Simulation summary

PtI2Cl2 in Cmmm
functional: r²SCAN+rVV10
energy above hull (E_hull): 0.0 meV atom⁻¹
cohesive energy (E_coh): 2.78 eV/atom
mass per unit volume: 6.21 g/cm^3
DFT+SOC formation energy: -0.449 eV/atom

ZrCu2 in P6/mmm
functional: r2SCAN
real permittivity ε′ at 633 nm: -17
imaginary part of the dielectric function at 633 nm: 28

SrRhP in P-6m2
functional: LAK
volume per atom: 22 Å3/atom

AgAl3In2Se8 in P-4
functional: PBEsol
hole conductivity effective mass (directional harmonic mean): 0.892 mₑ
median ħω of optical transitions: 4.769 eV

Cs4UO2(PO4)2 in P4_2/nmc
functional: r2SCAN
calculated smallest direct band-gap energy Eg,dir: 1.98 eV
calculated band gap with SOC: 1.87 eV

Sc3TaMn8 in P1
functional: r2SCAN
resistivity–mean free path product along the worst axis: 40.1 ×10⁻¹⁶ Ω m²
current spin polarisation P: -20 %

CrTc2O2F7(100) surface in C2/c
functional: r²SCAN+U
surface ionisation energy: 6.9 eV

ordered In0.4Al0.6Sb in R3m
functional: PET-OMAD-S (machine-learned potential)
formation energy from the elements: -0.1 eV/atom

PdPbF6 in R-3m
functional: HISS
calculated largest eigenvalue gap in the neighborhood of the Fermi level: 4.022 eV
calculated gap between the highest occupied and lowest unoccupied levels: 4.022 eV

ordered Hf0.5Zr0.5S1.5Te0.5 in P3m1, (0001) plane strained biaxially by +0.75%
functional: rVV10
lowest zone-centre optic mode frequency (negative when imaginary): 25.01 cm^-1

(NH4)8(ClO4)(IO4)7 in C2
functional: HSE06+D3
magnetic moment per atom: 0.0 Bohr magnetons per atom

Nb3TeI7 in P3m1, Te vacancy
functional: r²SCAN+rVV10 with HSE06 band edges
PL FWHM (300 K, electron capture, initial charge +1): 0.25 eV

ordered Al0.5In0.5GaS2Se in P1
functional: HSE06
longest Se–neighbour distance in the first coordination sphere: 2.501 angstrom

NiAl(110) (Pm-3m)/MgAl2Se4(0001) (R-3m) stack
functional: r²SCAN+rVV10
remark: this method failed a lab check: work of separation
work of separation (WoS): 0.27 J/m^2

FeSn2(CN)6 in P-3, electrons
functional: HSE06+SOC
thermopower at 900 K for a doping level of 1e+18 cm⁻³: -802 μV K⁻¹
thermopower at 900 K for a doping level of 1e+19 cm⁻³: -604 μV K⁻¹
thermopower at 900 K for a doping level of 1e+20 cm⁻³: -406 μV K⁻¹
thermopower at 900 K for a doping level of 1e+21 cm⁻³: -212 μV K⁻¹

HfAl2F8 in C2/m
functional: G0W0+BSE
EB of the lowest-lying direct exciton: 1.528 eV
lowest bright exciton energy: 5.135 eV
n(589 nm) with excitonic effects: 1.559

Mg2HgZnTe4 in P3m1
functional: PET-OMat-S (machine-learned potential)
lowest zone-centre optic mode frequency (negative when imaginary): 21.93 cm^-1
isotropic average of the lattice thermal conductivity tensor at room temperature: 2.243 W/m-K
in-plane (⊥ c) lattice thermal conductivity at room temperature: 2.628 W/m-K
c-axis phonon thermal conductivity κph at room temperature: 1.473 W/m-K
average κL at room temperature (isotopically pure): 2.282 W/m-K

BaPb2(BO3)2 in P-3
functional: r²SCAN+rVV10
energy above hull (E_hull): 44 meV atom⁻¹
cohesive energy (E_coh): 5.76 eV/atom
mass per unit volume: 5.62 g/cm^3
DFT+SOC formation energy: -2.254 eV/atom

GeAl2O4 in Ama2, neutral Ge self-interstitial, 42-atom cell, μi = μi(pure element)
functional: r2SCAN
formation enthalpy: 4.2 eV

Ti5CSb3 in P6_3/mcm
functional: r2SCAN
volume-normalised absorption cross-section of a small spherical particle in water over 400–700 nm: 13 μm²/μm³
volume-normalised absorption cross-section of a small spherical particle in water over 700–1350 nm: 5.3 μm²/μm³

La3TiAs5 in P6_3/mcm
functional: r2SCAN
electric field gradient (EFG) Vzz at lanthanum nuclei: -6.72 ×10²¹ V/m²
lanthanum electric field gradient (EFG) asymmetry parameter: 0.78
absolute value of the nuclear quadrupole coupling constant of lanthanum: 33.4 MHz
highest La NQR frequency: 6.71 MHz
electric field gradient (EFG) Vzz at titanium nuclei: -2.83 ×10²¹ V/m²
titanium electric field gradient (EFG) asymmetry parameter: 0.00

In2S in P-3m1
functional: PBEsol
remark: without LO-TO splitting
highest Γ-point phonon frequency: 135 cm^-1

V8Ga in Fmmm
functional: r2SCAN
resistivity–mean free path product along the worst axis: 16.1 ×10⁻¹⁶ Ω m²
current spin polarisation P: -13 %

BaOs2Si2 in Fddd
functional: r2SCAN
D(EF): 0.25 per eV per atom

KTlCdSe2 in C2/m
functional: r²SCAN+rVV10
calculated E_gap: 1.5 eV

CaCl2·6H2O in P321, holes
functional: r²SCAN+SOC
highest power factor normalised by the relaxation time at room temperature: 16 ×10¹⁰ W/(m K² s)
highest power factor normalised by the relaxation time at 600 K: 25 ×10¹⁰ W/(m K² s)
highest power factor normalised by the relaxation time at 900 K: 28 ×10¹⁰ W/(m K² s)

YFe2Si2B in P4/mmm
functional: r2SCAN
unscreened free-electron (Drude) plasma energy: 3.56 eV
smallest principal Drude plasma energy ħω_p: 3.20 eV
ħω of the lowest plasmon: 18.12 eV
absorptance averaged over the solar spectrum in the opaque limit: 50 %
daylight transmittance of a 10 nm film: 32 %
width of the hyperbolic region: 0.00 eV

CO in Fm-3m
functional: rev-vdW-DF2
volume per atom: 8 Å3/atom

LaRhPdAu in Pmmm
functional: r2SCAN
La 5d PDOS at EF (states/eV/La atom): 0.28
La 4f PDOS at EF (states/eV/La atom): 0.029
Rh 4d PDOS at EF (states/eV/Rh atom): 0.48
Pd 4d PDOS at EF (states/eV/Pd atom): 0.13
Au 5d PDOS at EF (states/eV/Au atom): 0.043

Na2PdO3 in C2/m, T/K = 300
functional: r2SCAN
phonon thermal conductivity: 11 W/m-K
lattice thermal conductivity κ_pure of isotopically pure material: 11 W/m-K
κL at 100 nm grain size: 8.0 W/m-K
lattice thermal diffusivity (D_lat): 3.8 mm²/s
volumetric heat capacity at constant volume: 2.97 MJ/(m³ K)
heat-capacity-weighted anharmonic linewidth (% of frequency): 1.0

Sr2PdAu3Sb4 in P-4m2
functional: r²SCAN+rVV10
real permittivity ε′ at 633 nm: 4.1
imaginary part of the dielectric function at 633 nm: 13

CuAuNiSn2 in P3m1
functional: PBEsol+DMFT
largest persistent d-electron local moment in the paramagnet: 0.040 μB
maximum equal-time d-shell moment: 0.938 μB
quasi-particle mass in units of the bare band mass: 1.104